First-principles data

Crystal, Space group, Case, Method, Remark, Result
GeSi13, Cm, "+1.6% uniaxial strain along [010], other dimensions held", r²SCAN, -, harmonic mean of the directional hole effective masses 0.214 m_0; strain energy Es 3.069 meV/atom; uniaxial stress (tension positive) 3.011 GPa
I-42d CuInS2(101) on Pnnm RuAs2(001), -, -, r2SCAN+rVV10, -, work per unit area to separate the interface into two free surfaces 1.27 J/m²; shortest film–substrate distance 2.27 Å; interfacial dipole shift 0.471 eV
RbTl2MnS4, I-42m, -, HSE, -, calculated electronic band gap 0.00 eV
Al2 Pd1 Pt1, P4/mmm, -, r²SCAN, -, V/N 14.3 Å^3/atom
Cu2 La8 Rh1, C2/m, -, r²SCAN, -, stiffness coefficient c11 51.6 GPa; stiffness coefficient c12 35.9 GPa; stiffness coefficient c13 37.6 GPa; stiffness coefficient c22 53.3 GPa; stiffness coefficient c23 31.9 GPa; stiffness coefficient c33 53.7 GPa
Zr3CoAl3Sn2, P-62m, "(10-10) surface, 6.0 Å film", GGA-PBEsol, -, work function 3.69 eV
Cu2HgSiSe4, Pmn21, holes, HSE06 + SOC, -, maximum S²σ/τ at 300 K 7.3 ×10¹⁰ W/(m K² s); maximum S²σ/τ at 600 K 23 ×10¹⁰ W/(m K² s); maximum S²σ/τ at 900 K 39 ×10¹⁰ W/(m K² s)
Ga1 Mn1 Ni14, Amm2, -, r²SCAN, -, DOS(EF) 1.00 per eV per atom
Mg1 Ni2 O3, P4/mmm, -, HSE, -, V/N 9.1 Å^3/atom
Fe1 Zn2 Zr3, Cmmm, -, r²SCAN, -, principal EFG component Vzz at the Fe site -0.44 ×10²¹ V/m²; η of the EFG at Fe 0.70
Bi1 O6 Sb1 Zr1, P-31c, -, r²SCAN, -, centre of the most intense infrared absorption band 373 cm^-1; infrared intensity IIR of the strongest IR-active phonon 2768 km/mol; total integrated IR intensity 10615 km/mol; highest polar longitudinal optical phonon frequency 682 cm^-1
La1 O6 P1 Ra2, Fm-3m, -, PET-MAD-S 1.6 (machine-learned potential), without LO-TO splitting, highest phonon wavenumber at q = 0 (without LO–TO splitting) 700 cm^-1
Nb1 O6 Sc1 Sr2, P21/c, -, r²SCAN, -, mean Bader charge on strontium atoms 1.63 e; mean Bader charge on scandium atoms 2.10 e; mean Bader charge on niobium atoms 2.86 e; mean Bader charge on oxygen atoms -1.37 e
Al4 Ga4 Mg3, Immm, -, r²SCAN, -, mean Bader charge on magnesium atoms 1.53 e; mean Bader charge on gallium atoms -2.25 e; mean Bader charge on aluminum atoms 1.10 e
vanadium(IV) sulfide, R-3m, -, r2SCAN+D3(BJ), -, lowest Γ-point phonon frequency excluding acoustic modes (imaginary reported as negative) 145.0 cm^-1
double-layer WSSe, -, -, r2SCAN+rVV10, -, perpendicular interlayer spring constant per unit area (k⊥) 73.0 GPa/nm; ks 24.5 GPa/nm; gap between the layers' outermost nuclei 3.196 Å
MgHfZn4, P6/mmm, "(0001) surface, ending in half a plane of Mg over 2 Zn", r²SCAN, -, specific surface energy 1.16 J/m²
Ge1 S2 Te3 Y6, C2/m, -, r2SCAN+rVV10, -, principal EFG component Vzz at the Ge site 0.27 ×10²¹ V/m²; η of the EFG at Ge 0.08; magnitude of e²qQ/h at the Ge site 1.27 MHz; highest NQR transition frequency for Ge 0.212 MHz; principal EFG component Vzz at the S site -0.08 ×10²¹ V/m²; η of the EFG at S 0.22
As3 Pb4, R-3m, -, "Ziman's formula (on r2SCAN's electron-phonon coupling, with PBEsol's spin-orbit correction)", -, "d ln ρe-ph/dT at T = 300 K (r2SCAN, SOC-corrected where applicable) 0.343 % per K"
Sb4 Se3 Te3, Cm, -, r2SCAN + SOC, "The undoped crystal's own electrons and holes change the coefficient by 10 μV/K or more up to 10¹⁸ per cm³ at 300 K, up to 10¹⁹ at 600 K and up to 10²⁰ at 900 K, and the second set's often at heavier doping and lower temperature too. Those values hang on the gap, and on giving electrons and holes the same relaxation time. r2SCAN usually makes a gap too narrow. HSE06 gives these bands a gap of 0.06 eV", undoped Seebeck coefficient along the third-best conducting direction at 300 K 72 μV/K; undoped Seebeck coefficient along the third-best conducting direction at 600 K 166 μV/K; undoped Seebeck coefficient along the third-best conducting direction at 900 K 200 μV/K
NbTa3B4, Pmm2, -, MACE-MPA-0 (machine-learned potential), without LO-TO splitting, highest phonon wavenumber at q = 0 (without LO–TO splitting) 571 cm^-1
Nb1 Ti3 Zr1, C2/m, -, r²SCAN, -, 4d-projected local density of states at the Fermi level per eV per zirconium atom 1.14; 3d-projected local density of states at the Fermi level per eV per titanium atom 1.25; 4d-projected local density of states at the Fermi level per eV per niobium atom 0.90
Au2 Sn1 Zr1, I4/mmm, -, r²SCAN, -, per-atom electron population of the occupied Au(5d) states 9.6; occupied Au 5d band center relative to the Fermi level -5.11 eV; per-atom electron population of the occupied Zr(4d) states 3.2; occupied Zr 4d band center relative to the Fermi level -2.74 eV; per-atom electron population of the occupied Sn(5s) states 1.5; occupied Sn 5s band center relative to the Fermi level -7.89 eV
Cu1 Ga1 Mg2 S4, I-42m, -, r²SCAN, -, bulk/shear modulus ratio 2.63; longitudinal wave velocity 5.81 km s⁻¹; transverse sound velocity 2.92 km s⁻¹; average elastic wave velocity vm 3.27 km s⁻¹; Debye temperature (ΘD) 355 K; theoretical minimum κL 0.86 W/(m·K)